Calculated properties

Task: estimate the HSE06 result for orthorhombic GaCdSbTe [Pmn2₁, No. 31].
Answer: calculated E_gap 0.94 eV

Task: estimate the r²SCAN+U shifted to the HSE06 gap result for orthorhombic VIn₃F₆ [Pnnm, No. 58].
Answer: refractive index na at 589 nm 1.93, real part of the refractive index for E ∥ b at 589 nm 2.22 and n (E ∥ c, λ = 589 nm) 3.31

Q: What does r2SCAN give for a disordered solid solution of ZnTi₀.₁₂₅Ge₀.₈₇₅O₃ [R3̄, No. 148]?
A: The alloy formation energy relative to the end members is 6.0 meV atom⁻¹, the symmetric Margules parameter W is 0.276 eV per shared site, the ρ_calc is 6.12 g/cm3 and the deviation from Vegard's law, (V − V_Vegard)/V_Vegard is 0.0 %.

Task: estimate the r2SCAN result for orthorhombic UY₂N₃ [Immm, No. 71].
Answer: Fermi-level DOS including spin-orbit effects 0.37 per eV per atom

Task: estimate the r²SCAN+rVV10 with HSE06 band edges result for a film of F4̄3m CuCl(110) on I4̄ BAsO₄(100).
Answer: valence band offset ΔEv (positive if lower in BAsO₄) 5.40 eV and conduction band offset ΔEc (positive if lower in BAsO₄) 1.02 eV

Task: estimate the r2SCAN result for monoclinic Ga₅Au₂Mg₄ [P2/m, No. 10].
Answer: modulus of rigidity 30.5 GPa, Young's modulus (Y) 79.6 GPa, ν 0.30, ρ_calc 6.93 g/cm3, bulk modulus under hydrostatic loading 63.9 GPa and elastic anisotropy index Aᵁ 0.37

Q: What does HSE06 + spin-orbit coupling give for conduction electrons in orthorhombic BaZn₂B₂O₆ [P2₁2₁2₁, No. 19]?
A: The S (600 K, doping 1e+18 cm⁻³) is -487 uV/K, the S (600 K, doping 1e+19 cm⁻³) is -292 uV/K and the S (600 K, doping 1e+20 cm⁻³) is -120 uV/K.

Q: What does r2SCAN give for Hf3Pd2ZnAl3 [P-62m]?
A: The ρλ product along the least favorable axis is 31.7 ×10⁻¹⁶ Ω m².

Task: estimate the HSE06 result for rhombohedral InYS₂ [R3m, No. 160].
Answer: calculated E_gap 1.47 eV

Task: estimate the r²SCAN+rVV10 result for Sn6AsTe3S2 [C2/m].
Answer: centre of gravity of the occupied S 3p states with respect to the Fermi energy -3.52 eV

Q: What does r2SCAN give for Sc2InAlC [P4/mmm]?
A: The interband ε2 at 0.5 eV is 27, the interband ε2 at 0.75 eV is 30, the interband ε2 at 1 eV is 41, the interband ε2 at 1.25 eV is 32, the interband ε2 at 1.5 eV is 23 and the interband ε2 at 2 eV is 21.

Task: estimate the r2SCAN result for tetragonal Sn₆PdBa [P4/mmm, No. 123].
Answer: 5p orbital population per Sn atom (occupied states) 2.6 and centre of gravity of the occupied Sn 5p states with respect to the Fermi energy -3.18 eV

Task: estimate the HSE06 result for La4CuMn3P3O4Te [P4/nmm].
Answer: calculated minimum direct band gap 1.28 eV

Task: estimate the r²SCAN+rVV10 shifted to the HSE06 gap result for monoclinic AlAgP₂Se₆ [C2, No. 5].
Answer: refractive index extrapolated to infinite wavelength 2.80, high-frequency dielectric constant 7.83, refractive index n (λ = 589 nm) 3.12, static electronic birefringence 0.559, 589 nm birefringence 0.804 and absorption threshold for vertical transitions at α = 1 μm⁻¹ 2.53 eV

Q: What does PBEsol give for rhombohedral NiBa₃O₄ [R3̄c, No. 167] (uniaxial strain ∥ [112̄0]: +1.2%)?
A: The lowest optical-branch frequency at the BZ center (negative for an imaginary mode) is 58.85 cm^-1.

Q: What does r2SCAN give for tetragonal Pt₆YSb [P4/mmm, No. 123]?
A: The enthalpy of formation is -0.62 eV/atom.

Task: estimate the rVV10 result for orthorhombic IrMoSi [Imma, No. 74].
Answer: calculated E_gap 0.00 eV

Task: estimate the r2SCAN result for orthorhombic Al₄SrNa₂Si₄O₁₆ [Iba2, No. 45].
Answer: hole eff. mass (a direction) 7.6 mₑ, hole mass parallel to the c-axis 8.0 mₑ and effective mass of holes in the b direction 15 mₑ

Q: What does GW (G0W0 from r²SCAN) give for orthorhombic ZnBeTe₂ [Pmn2₁, No. 31]?
A: The calculated E_gap is 2.85 eV.

Task: estimate the r²SCAN+U shifted to the HSE06 gap result for monoclinic U₂YBa₃O₉ [Cm, No. 8].
Answer: calculated optical absorption onset relative to Eg 0.01 eV, absorption threshold for vertical transitions at α = 10 μm⁻¹ 5.37 eV, optical absorption coefficient for vertical transitions at a wavelength of 589 nm 0.00 per μm and ideal solar conversion efficiency of a 0.5 micron thick PV cell without phonon-assisted absorption 16.2 %

Task: estimate the r²SCAN+rVV10 result for monoclinic AgYTe₂ [P2₁/c, No. 14].
Answer: average Bader volume of Ag 23.9 Å³, average Bader volume of Y 16.3 Å³ and average Bader volume of Te 41.8 Å³

Task: estimate the r²SCAN+rVV10 result for tetragonal AgCs₂Cl₇ [I4/mmm, No. 139].
Answer: calculated logarithmic volume derivative of the minimum direct bandgap 0.60 eV and bulk modulus under hydrostatic loading 18.7 GPa

Q: What does LAK give for rhombohedral RhOsSrBaO₆ [R3, No. 146]?
A: The net spin moment is 0.30 μB/atom.

Task: estimate the r²SCAN with HSE06 band edges result for substitutional Li on the Mg site (LiMg) in trigonal MgCa₂O₃ [P3̄m1, No. 164] (remark: further charges may be stable).
Answer: acceptor level (0/-1) above Ev 1.05 eV and acceptor level (0/-1) below Ec 4.68 eV